Computed values

With r²SCAN, we obtain for CoPdPt in No. 12 a DOS(EF) (with SOC) of 0.78 per eV per atom.
Calculations on Ag(111) on GaPO4(01−12) (berlinite structure) with r2SCAN+rVV10 yield an interlayer distance at the interface of 1.99 Å.
Calculations on HfTa6Sn6 in P6/mmm with r²SCAN yield a density of states at the Fermi energy of 0.39 per eV per atom.
With PET-OMat-S (machine-learned potential), we obtain for Pt5Mn in P4/mmm (remark: not the ground state) an incompressibility of 177 GPa.
With r²SCAN, we obtain for Sr₈ZnAl₂ in No. 12 an elastic constant C46 of 1.0 GPa.
With r2SCAN+rVV10 shifted to the HSE06 gap, we obtain for KPdH2Cl8 in P-1 a refractive index at 589 nm at 40° to the c axis of 2.13, a refractive index at 589 nm for light polarized at 43° to a of 2.38 and a principal refractive index at 589 nm (28° from b) of 2.78.
Calculations on a neutral P vacancy defect in In₄AsP₃ in No. 38 (4d site (0, 0.25, 0.62), under P-rich conditions) with r2SCAN+rVV10 yield a formation energy before relaxation of 3.14 eV.
With r²SCAN, we obtain for Hf₂OCl₅ in No. 139 ((001) biaxial strain, ε = -1%) an out-of-plane strain normal to (001) of 0.297 %.
Calculations on LuMoO₄ in No. 2 with r²SCAN yield a mass density of 7.42 g/cm3, an energy relative to competing phases of 69 meV per atom and a cohesive energy per atom of 6.38 eV per atom.
With r2SCAN+U, we obtain for Cs₃Rb₃NiF₈ in No. 166 an average Bader charge of Cs of 0.90 e, an average Bader charge of Rb of 0.89 e, an average Bader charge of Ni of 1.48 e and an average Bader charge of F of -0.86 e.
Calculations on Mg₃Pd₆AgAu₂ in No. 12 with r²SCAN yield a mass density of 10.61 g/cm3, a mean NN distance of 2.773 Å, a cell parameter a of 9.493 Å, a unit-cell parameter b of 5.807 Å, a cell parameter along the c axis of 6.916 Å and a ∠(a, c) of the conventional cell of 94.92 °.
With optPBE-vdW, we obtain for Hg₃Pb₂Se₅ in No. 160 a formation energy from the elements of -0.21 eV per atom.